Calculated properties

With r2SCAN+rVV10, we obtain for the cubic Ag(110)/hexagonal AlN(112̄0) interface, fit 2 a shortest distance across of 2.25 Å and an interface dipole of 0.253 eV.